Simulation summary

Within PET-OMat-S (machine-learned potential), K₂InBiI₄Br₂ (P1, triclinic) is found to have a unit cell volume of 461.7 Å³ and a number of formula units Z of 1. rock-salt YbSe (Fm-3m) was studied in r2SCAN+D3(BJ)-ATM, where its unit-cell volume (Z = 4) equals 194.3 Å³. Within r²SCAN, Mg₂CoPt₉ (P4/mmm, tetragonal) is found to have a unit cell volume (Z = 1) of 178.9 Å³ and a volume per atom of 14.91 Å³. LiSbS2 (P4/mmm) was studied in GGA-PBEsol, where its unit cell volume (Z = 1) equals 77.95 Å³. ferroelectric sodium nitrite was studied in MS-B86bl, where its volume of the conventional unit cell equals 115.9 Å³ and its number of atoms in the cell equals 8. CdHg₃S₂Te₂ (R3m, rhombohedral) was studied in SevenNet-0 (machine-learned potential), where its unit cell volume (hexagonal axes) equals 762.3 Å³ and its number of formula units Z equals 3. Within HSE, ZnBeTe₂ (Pmn2₁, orthorhombic) is found to have a unit cell volume of 203.8 Å³ and a number of atoms in the cell of 8. chalcopyrite copper gallium telluride (I-42d, tetragonal) was studied in r2SCAN+rVV10, where its unit-cell volume equals 430.4 Å³ and its number of atoms in the cell equals 16.